crystal & space group & case & method & remark & result & measured \\
\hline
SrZn2O3 & Immm & electrons & HSE06 + spin-orbit coupling & - & Seebeck coefficient at 900 K (doping 1e+18 per cm³) -487 μV/K; Seebeck coefficient at 900 K (doping 1e+19 per cm³) -292 μV/K; Seebeck coefficient at 900 K (doping 1e+20 per cm³) -121 μV/K & - \\
LaInₓSc₁₋ₓO₃ (x = 0.375) & Pnma & statistically disordered mixed crystal & DFT (r2SCAN) & - & formation energy -3.4 eV/atom & - \\
CuZnCr₄S₈ & F-43m & 600 K & DFT (r2SCAN) & metallic, and in good metals electrons carry most of the heat; the lattice part leaves out scattering by electrons, so may be too high & lattice thermal conductivity 7.2 W/(m K); isotopically pure lattice thermal conductivity 7.3 W/(m K); lattice thermal conductivity in 100 nm grains 4.1 W/(m K); lattice thermal diffusivity 3.1 mm²/s; isochoric heat capacity 2.30 MJ/(m³ K); heat capacity weighted anharmonic linewidth percent of frequency 2.0 & - \\
ZrTi₃Ta₄Si₄ & I4mm & - & PET-OMat-S (machine-learned potential) & - & formation energy -0.5 eV/atom & - \\
InGa3Sb4 & Pmm2 & - & PET-OMat-S (machine-learned potential) & - & volume 32 Å³/atom & - \\
BiSb₃As₄Se₄ & Cm & - & optB88-vdW & doubtful: it includes the strain energy of another functional's geometry & formation energy -0.1 eV/atom & - \\
Cs₂TeF₆ & P6₃mc & - & r2SCAN shifted to the HSE06 gap & - & refractive index at 589 nm (across c) 1.60; refractive index at 589 nm (along c) 1.54 & - \\
ordered Rb₀.₄Li₀.₆Cl & Immm & - & hybrid DFT (HSE06) & - & computed least direct gap 6.09 eV; computed band gap with spin-orbit coupling 6.05 eV & - \\
Cs3MnF7 & P4/mbm & - & r2SCAN+U & - & vibrational free energy (50 K) 41 meV/atom; vibrational free energy (100 K) 35 meV/atom; vibrational free energy (200 K) 13 meV/atom; vibrational free energy (298 K) -18 meV/atom; vibrational free energy (600 K) -154 meV/atom; vibrational free energy (1000 K) -393 meV/atom & - \\
LiSbTe₃O₁₂ & P2 & - & r2SCAN shifted to the HSE06 gap & - & onset of direct absorption at 1 per μm 4.05 eV; computed onset above band gap 0.58 eV; onset of direct absorption at 10 per μm 4.83 eV; direct absorption at 589 nm 0.00 per μm; efficiency of an ideal solar cell 0.5 μm thick by direct absorption 0.0 % & - \\
wurtz-stannite Ag₂CdGeS₄ & - & - & DFT (r2SCAN) & - & volume 23 Å³/atom & - \\
hexagonal NbN (10-10) on a SiGe (110) substrate & - & - & r2SCAN+rVV10 & - & shortest distance across 1.77 Å; interface dipole 1.34 eV & - \\
V₂S₅ & Fdd2 & - & hybrid DFT (HSE06) & - & computed least direct gap 2.03 eV & - \\
Co2PtNi & Pmma & at 8 GPa & DFT (PBEsol) & - & volume 11 Å³/atom & - \\
Ca₄PdGe₃ & Pmm2 & - & DFT (r2SCAN) & - & electrons per atom (filled shells, Pd 4d) 9.5; band centre from the Fermi level (filled shells, Pd 4d) -3.34 eV; electrons per atom (filled shells, Ge 4s) 1.6; band centre from the Fermi level (filled shells, Ge 4s) -8.50 eV; electrons per atom (filled shells, Ge 4p) 3.6; band centre from the Fermi level (filled shells, Ge 4p) -2.40 eV & - \\
Lu₅GaS₉ & P-1 & Mn_Ga & r2SCAN with HSE06 band edges & - & zero phonon line (electron capture at charge 0) 1.66 eV; relaxation energy (electron capture at charge 0) 0.53 eV; mean phonon energy (electron capture at charge 0) 36 meV; lower bound on the Huang Rhys factor (electron capture at charge 0) 14.9; classical barrier to nonradiative capture (electron capture at charge 0) 0.60 eV; emission peak if radiative (electron capture at charge 0) 1.13 eV & - \\
rock-salt CdS & - & Cl_S & hybrid DFT (HSE06) & - & transition level above valence band (+1/0) 1.24 eV; transition level below conduction band (+1/0) 0.00 eV & CdS (P63mc): defect level below the conduction band = 32.7 meV (for Cl, donor), defect level below the conduction band = 0.03 eV (single crystal, for Cl, donor) \\
NiPd5As & P4/mmm & - & r2SCAN + spin-orbit coupling & - & orbital moments (spins along b, Ni) 0.083 μB; orbital moments (spins along c, Ni) 0.083 μB & - \\
Hf₄ZrC₄ & I4/m & - & DFT (r2SCAN) & - & shear modulus 153 GPa; Young's modulus 366 GPa; Poisson ratio 0.20; density 11.2 g/cm³; hydrostatic bulk modulus 201 GPa; universal anisotropy index 0.04 & - \\
La₆TeSe₂S₃ & C2/m & - & r2SCAN+rVV10 & - & width of hyperbolic range 0.04 eV; mean interband ε2 from 800 to 2500 nm 27 & - \\
Au₆GeBi₂(0001) & P-3m1 & film thickness 17.4 Å & DFT (LDA) & doubtful: it includes the strain energy of another functional's geometry & surface energy 0.9 J/m2 & - \\
ZnAuF₅ & P-1 & p-type conduction & HSE06 + spin-orbit coupling & - & Seebeck coefficient at 600 K (doping 1e+18 per cm³) 756 μV/K; Seebeck coefficient at 600 K (doping 1e+19 per cm³) 558 μV/K; Seebeck coefficient at 600 K (doping 1e+20 per cm³) 360 μV/K; Seebeck coefficient at 600 K (doping 1e+21 per cm³) 168 μV/K & - \\
rock-salt BaO & Fm-3m & (001) biaxial strain, ε = +1.2% & r2SCAN+D4 & - & volume 21 Å³/atom & - \\
V2FeNi9 & P4/mmm & - & DFT (r2SCAN) & - & reflectance (450 nm) 69 %; reflectance (550 nm) 69 %; reflectance (633 nm) 69 %; reflectance (650 nm) 68 % & - \\
LaSH & P-6m2 & at 9 GPa & evGW0@r2SCAN & - & computed band gap 3.5 eV & - \\
KNa3FeH6 & R-3m & - & r2SCAN shifted to the HSE06 gap & - & refractive index at 589 nm (across c) 1.73; refractive index at 589 nm (along c) 1.72 & - \\
Al17O21N3 & P1 & F on O's site, site 1a at 0.84 0.58 0.82, in the growth that favours it most & r2SCAN with HSE06 band edges & - & formation energy with Fermi level at valence band top (charge +1) -3.00 eV; formation energy with Fermi level at valence band top (charge -1) 7.97 eV & - \\
SrAl2Se4 & Cccm & F on Se's site, site 8l at 0.24 0.92 0 & r2SCAN+rVV10 with HSE06 band edges & - & transition level above valence band (+1/0) 2.63 eV; transition level below conduction band (+1/0) 1.46 eV; transition level above valence band (0/-1) 2.70 eV; transition level below conduction band (0/-1) 1.40 eV & - \\
Cs2Ag2US4 & C2/m & - & r2SCAN+rVV10 & - & energy above hull 0.0 meV/atom; cohesive energy 4.17 eV/atom; density 5.83 g/cm³; formation energy with spin-orbit coupling -1.249 eV/atom & - \\
Cd₂Sn₂As₃P & C2 & - & r2SCAN+rVV10 & - & electron effective mass 0.03 m_e & - \\
SmNiO3 & Pnma & - & DFT (r2SCAN) & - & nearest neighbours (Ni–O) 1.93 Å; nearest neighbours (Sm–O) 2.32 Å & - \\
La₃Rh₂PdSn₃ & P-62m & - & DFT (r2SCAN) & - & volume 23 Å³/atom & - \\